## Li (Im-3m)
vdW-DF2 results
volume of the unit cell: 38.80 Å³
number of atoms in the cell: 2

## Co3YO6 (Pnma, #62)
DFT (r2SCAN) results
volume of the unit cell (80 atoms): 764.0 Å³

## Cd2SeTe (P3m1, #156)
DFT (LDA) results
volume of the unit cell: 122.0 Å³
number of formula units Z: 1

## FrCdCmSe3 (Cmcm)
r²SCAN+rVV10 results
volume of the unit cell (24 atoms): 783.4 Å³

## YLaTeO6 (P2/c, #13)
r²SCAN+rVV10 results
volume of the unit cell (Z = 4): 487.8 Å³

## AlGaIn3P5 (R3m, #160)
GFN1-xTB (tight binding) results
volume of the unit cell (hexagonal axes): 731.3 Å³
number of formula units Z: 3

## NiPtCu6 (Fm-3m)
PET-OMat-S (machine-learned potential) results
volume of the unit cell (32 atoms): 391.5 Å³

## zinc metagermanate ilmenite
rigid-ion Morse (force field) results
volume of the unit cell (hexagonal axes, Z = 6): 291.8 Å³

## Pa2CeRb2Te6 (C2/m, #12)
r²SCAN+rVV10 results
volume of the unit cell (22 atoms): 915.0 Å³

## VSe2 (R3m)
r²SCAN+rVV10 results
volume of the unit cell (hexagonal axes, 9 atoms): 184.7 Å³

## Co2Nb (Immm, #71)
DFT (PBEsol) results
volume of the unit cell: 75.13 Å³
number of formula units Z: 2

## antiperovskite SnCa3O (Pm-3m, #221)
DFT (PBEsol) results
volume of the unit cell: 108.7 Å³
number of atoms in the cell: 5

## Sn2Ge3Si3 (Cm, #8)
DFT (PBEsol) results
volume of the unit cell: 387.6 Å³
number of atoms in the cell: 16
volume per atom: 24.22 Å³

## PuNp2Li3Se6 (C2/m, #12)
DFT (r2SCAN) results
volume of the unit cell (Z = 2): 591.4 Å³

## Bi5CsS8 (C2/m, #12)
r²SCAN+rVV10 results
volume of the unit cell (Z = 2): 801.9 Å³

## BaAs4O6Te (P6/mmm, #191)
r²SCAN+rVV10 results
volume of the unit cell (12 atoms): 201.0 Å³
volume per atom: 16.75 Å³